First-principles data

* Al2Ni9V (No. 123): r2SCAN meta-GGA work of adhesion to MgO(001) (r2SCAN) 0.66 J/m2
* Mn5B6 (No. 65): r2SCAN meta-GGA work of adhesion to MgO(001) (r2SCAN) 1.33 J/m2, r2SCAN adhesion-to-cohesion ratio on the (001) surface of MgO 0.29
* SnNb5 (No. 12), partner: MgO(001), face: (2 0 -1): r2SCAN meta-GGA work of adhesion to MgO(001) (r2SCAN) 0.65 J/m2